Simulation summary

| Compound | Space group | System | Method | Result |
|---|---|---|---|---|
| Bi$_{2}$TeS$_{2}$ | R3m, No. 160 | CB electrons | HSE06 + spin-orbit coupling | maximum S²σ/τ at 600 K for abs(S) ≥ 100 μV/K 6.0 ×10¹⁰ W/(m K² s) |
| Pd$_{7}$CaGe$_{2}$ | I4/mmm, No. 139 | - | DFT-r2SCAN | CIELAB lightness 80; a* 1; CIELAB b* (+ yellow, − blue) 7; C*$_{ab}$ 7 |